We ran PET-OMat-S (machine-learned potential) on monoclinic Mg1 Pb1 Se2 (C2/m, no. 12) and found that its volume of the unit cell is 407.7 Å³ and its number of formula units Z is 4. When Cu2SeBr (I-42d) is calculated with HSE06, the unit cell volume (Z = 4) is 359.0 Å³. When cubic As1 In4 P3 (Pm-3m, no. 221) is calculated with HSE06, the volume of the conventional unit cell is 169.4 Å³ and the number of formula units Z is 1. When orthorhombic Al1 B2 In1 P3 Sb1 (Pmm2, no. 25) is calculated with r2SCAN, the cell volume V (8 atoms) is 148.6 Å³ and the volume per atom is 18.57 Å³. When Cs2Sc2ZrTe6 (C2/m) is calculated with r²SCAN+rVV10, the unit cell volume is 823.5 Å³ and the number of atoms in the cell is 22. We ran r²SCAN+SOC on monoclinic Ag3 Cu3 Sb2 Sn2 (Pm, no. 6) and found that its cell volume V (10 atoms) is 195.3 Å³ and its volume per atom is 19.53 Å³. We ran r²SCAN+rVV10 on orthorhombic H2 N2 Si1 (Pca2_1, no. 29) and found that its volume of the unit cell is 176.6 Å³ and its number of formula units Z is 4. When rhombohedral Ca1 Ge1 Se2 (R-3m, no. 166) is calculated with WC, the volume of the conventional unit cell (hexagonal axes, Z = 3) is 285.5 Å³. We ran r2SCAN on tetragonal Co8 Ga4 Ge1 Sc18 Si1 (P4/mmm, no. 123) and found that its cell volume (32 atoms) is 571.2 Å³. When tetragonal In4 Pd1 Y5 (P4/mmm, no. 123) is calculated with r²SCAN+D3(BJ), the volume of the unit cell is 250.5 Å³ and the number of formula units Z is 1. We ran r2SCAN on cubic Ga1 Ir1 Ni1 Zn1 (F-43m, no. 216) and found that its unit cell volume is 205.8 Å³, its number of formula units Z is 4 and its volume per atom is 12.86 Å³. When Sc2TiGaC (P4/mmm) is calculated with WC, the cell volume V is 81.20 Å³ and the number of atoms in the cell is 5. We ran PBE on hexagonal Mo1 Ru6 Ti1 (P-6m2, no. 187) and found that its cell volume is 114.1 Å³, its number of atoms in the cell is 8 and its volume per atom is 14.27 Å³. We ran r2SCAN on Zr2Zn3Al (Pmm2) and found that its cell volume V (Z = 1) is 103.3 Å³. When triclinic Cl3 F4 Fe1 (P-1, no. 2) is calculated with r²SCAN+U+rVV10, the cell volume (Z = 2) is 294.4 Å³ and the volume per atom is 18.40 Å³. When tetragonal Hg5 Se1 Te4 (I-4, no. 82) is calculated with TM, the unit cell volume is 671.1 Å³ and the number of formula units Z is 2. When triclinic Cu2 Ge1 Hg1 S2 Se2 (P1, no. 1) is calculated with PBEsol, the volume of the unit cell is 169.7 Å³ and the number of formula units Z is 1. When orthorhombic molybdenum trioxide (MoO3) (Pnna, no. 52) is calculated with r²SCAN+SOC, the unit cell volume (Z = 4) is 219.1 Å³. When Hf5ZrCN5 (Cm) is calculated with r2SCAN, the unit cell volume is 283.9 Å³ and the number of atoms in the cell is 24. We ran PET-OMat-S (machine-learned potential) on cubic titanium ditelluride (TiTe2) (Fd-3m, no. 227) and found that its cell volume is 1332 Å³ and its number of formula units Z is 16. When tetragonal Al4 Cu1 W1 (P4/mmm, no. 123) is calculated with EAM (force field) (remark: doubtful: it relaxed to a cell whose proportions differ from the given one's by over 8%), the volume of the unit cell (6 atoms) is 115.5 Å³. We ran r²SCAN+rVV10 on rhombohedral In1 Sc1 Te2 (R-3m, no. 166) and found that its volume of the conventional unit cell (hexagonal axes) is 362.8 Å³ and its number of formula units Z is 3. We ran PBE on Zn4Cd4S4Se3Te (Pm) and found that its conventional cell volume is 406.3 Å³ and its number of formula units Z is 1. When tetragonal O6 Pb1 Sc2 Zr1 (I-42m, no. 121) is calculated with PBEsol, the volume of the unit cell (20 atoms) is 247.5 Å³.